Formula; Space group; Functional; Remark; Result
ZnAg3Cu3Ni; Amm2, #38; r2SCAN; -; "unit-cell volume 221.0 Å³; number of atoms in the cell 16"
PtZrGe; P-43m, #215; PET-MAD-S 1.6 (machine-learned potential); -; "unit-cell volume (12 atoms) 247.6 Å³; volume per atom 20.63 Å³"
ThLa3Si8; P6/mmm, #191; r2SCAN; -; "cell volume 256.1 Å³; number of formula units Z 1"
ordered Cd0.5Zn0.5S; P-4m2, #115; PBEsol+D3(BJ); -; "conventional cell volume 84.56 Å³; number of atoms in the cell 4"
GaNaI3Br; P21/c, #14; r²SCAN+rVV10; -; "volume of the conventional unit cell (24 atoms) 891.1 Å³; volume per atom 37.13 Å³"
Ti2Sr2BaO7; I4/mmm, #139; r2SCAN; -; "conventional cell volume 319.4 Å³; number of atoms in the cell 24"
AlGa4Sb3As2; Imm2, #44; optB88-vdW; -; "volume of the unit cell 555.8 Å³; number of formula units Z 2"
ZrSi5C4Ge2; P3m1; MS1; -; "cell volume V 170.4 Å³; number of formula units Z 1"
GaMg2SbN4; Pmn21, #31; r2SCAN; -; unit cell volume (Z = 2) 205.3 Å³
HoNi4As2; P42/mnm; r2SCAN; -; unit cell volume (14 atoms) 192.4 Å³
Ti2MoNi; Fm-3m; PBEsol; -; unit cell volume (16 atoms) 224.9 Å³
In2La3; Immm, #71; r2SCAN; -; "cell volume 322.1 Å³; number of atoms in the cell 10; volume per atom 32.21 Å³"
HfAl12; Fm-3m; r2SCAN; -; "volume of the unit cell 1266 Å³; number of atoms in the cell 52"
PNbO4; Cmcm; r²SCAN+D3(BJ)-ATM; -; "unit-cell volume 262.5 Å³; number of atoms in the cell 24"
Na2TlPuBr6; R3; r²SCAN+U; -; "conventional cell volume (hexagonal axes) 1028 Å³; number of atoms in the cell 30"
LiB6C; C2/m, #12; r2SCAN; -; volume of the unit cell (32 atoms) 231.7 Å³
ZrWS4; P-6m2; GFN1-xTB (tight binding); doubtful: it relaxed to a cell whose proportions differ from the given one's by over 8%; "cell volume 114.2 Å³; number of formula units Z 1; volume per atom 19.03 Å³"
CaNaBN2; I-4m2, #119; PBEsol; -; "unit cell volume 175.2 Å³; number of atoms in the cell 10"
P4S16; P-1; r²SCAN+D4; -; "unit cell volume 531.2 Å³; number of formula units Z 1"
UTl8Se6; R-3, #148; r²SCAN+rVV10; -; "volume of the conventional unit cell (hexagonal axes) 1421 Å³; number of formula units Z 3; volume per atom 31.58 Å³"
GaMn2Mo; Fm-3m, #225; r2SCAN; doubtful; volume of the unit cell (16 atoms) 230.0 Å³
BaSeS; Cccm, #66; r²SCAN+rVV10; -; conventional cell volume (Z = 12) 1099 Å³
Cr2TaZr3; Fd-3m, #227; PBE; -; unit-cell volume (Z = 16) 1774 Å³
wurtzite beryllium telluride; P63mc, #186; PET-OMat-S (machine-learned potential); -; "unit cell volume 90.95 Å³; number of atoms in the cell 4"
ZrHfS4; P-1, #2; rev-vdW-DF2; doubtful: it relaxed to a cell whose proportions differ from the given one's by over 8%; "cell volume V 532.1 Å³; number of formula units Z 4"
lutetium pyrosilicate; C2/m, #12; PET-MAD-S 1.6 (machine-learned potential); -; unit-cell volume (22 atoms) 275.0 Å³
Fe2YAs2; I4/mmm, #139; r2SCAN; -; unit cell volume (10 atoms) 175.5 Å³
ordered K0.5Li0.5; Pm-3m, #221; r2SCAN; -; cell volume V (2 atoms) 94.08 Å³
Cs2Au; Pnma; PBE; -; "unit-cell volume (12 atoms) 640.9 Å³; volume per atom 53.41 Å³"
calcium magnesium silicide; Pnma, #62; SCAN; -; cell volume (12 atoms) 270.6 Å³
Pd3Sb; P63/m, #176; r2SCAN; -; "cell volume 131.4 Å³; number of atoms in the cell 8"
Rh2Ti; Cmmm, #65; PET-OMAD-S (machine-learned potential); -; "volume of the conventional unit cell (Z = 4) 167.4 Å³; volume per atom 13.95 Å³"